DFT results

We ran SOGGA on BaYSb (space group P4/nmm) and found that its formation enthalpy is -0.8 eV atom⁻¹.
We ran DFT-r2SCAN on O48Pb16PdTi3Zr12 (space group P1) and found that its formation enthalpy is -2.6 eV atom⁻¹.
When Cu2SiTe3 (space group Cc) is calculated with DFT-PBEsol, the formation enthalpy is 0.0 eV atom⁻¹.
We ran DFT (LDA) on As4CdIn2Pb (space group I-42m) (remark: doubtful: it includes the strain energy of another functional's geometry) and found that its formation enthalpy is -0.1 eV atom⁻¹.
When Ni3In2Se2 (space group R-3m) is calculated with DFT-PBEsol, the formation enthalpy is -0.4 eV atom⁻¹.
When hexagonal Laves phase Be2Fe is calculated with DFT-r2SCAN, the formation enthalpy is -0.2 eV atom⁻¹.
We ran r2SCAN+rVV10 on C6H6ClNO2S (space group Cc) and found that its formation enthalpy is -0.3 eV atom⁻¹.
We ran r2SCAN+rVV10 on K2S4TbTm (space group P2/m) and found that its formation enthalpy is -2.2 eV atom⁻¹.
We ran DFT-r2SCAN on iridium (Ir) and found that its formation enthalpy is 0.0 eV atom⁻¹.
When Br6KMo (space group C2/c) is calculated with r2SCAN+U+rVV10, the formation enthalpy is -0.9 eV atom⁻¹.
When Hf2OZr2 (space group P-3m1) is calculated with DFT (LDA), the formation enthalpy is -1.1 eV atom⁻¹.
We ran rVV10 on ordered PtTe1.5S0.5 (space group P-3m1) and found that its formation enthalpy is -0.3 eV atom⁻¹.